Simulation summary

According to LAK, orthorhombic GeS2 (#43) has a unit cell volume (Z = 24) of 1923 Å³ and a volume per atom of 26.71 Å³.